DFT results

Crystal; Space group; Theory; Result
tetragonal Pd2Co3; P4/mmm, no. 123; r2SCAN meta-GGA; cell volume V (10 atoms) 126.7 Å³
rhombohedral SbSi3Te6; R-3, no. 148; HSE06+D3; "cell volume V (hexagonal axes) 1811 Å³; number of formula units Z 6"
GaAlAsSb; P3m1; DFT (PBE); cell volume V (4 atoms) 107.9 Å³
Ba2AgCuAl6; R-3m; HISS; "cell volume V (hexagonal axes) 710.4 Å³; number of formula units Z 3"
tetragonal RuCoCaSi2; I-4m2, no. 119; r2SCAN meta-GGA; "cell volume V 159.0 Å³; number of atoms in the cell 10"
rhombohedral Ni6Fe; R-3, no. 148; r2SCAN meta-GGA; "cell volume V (hexagonal axes) 224.8 Å³; number of atoms in the cell 21; volume per atom 10.70 Å³"
cubic Pt3TlO4; Fm-3m, no. 225; r2SCAN meta-GGA; cell volume V (Z = 8) 908.8 Å³
chalcopyrite CuGaS2; I-42d; DFT (PBEsol); cell volume V (Z = 4) 292.8 Å³
hexagonal AlNbB2; P-6m2, no. 187; r2SCAN meta-GGA; cell volume V (Z = 2) 87.84 Å³
orthorhombic Mn2LaSr3O8; Amm2, no. 38; PBE+U; "cell volume V 382.2 Å³; number of atoms in the cell 28"
tetragonal WHf2C3; I4/mmm, no. 139; optB86b-vdW; "cell volume V 139.5 Å³; number of atoms in the cell 12; volume per atom 11.62 Å³"
Hf2NiGa3; R-3m; HSE12s; "cell volume V (hexagonal axes) 286.8 Å³; number of atoms in the cell 18"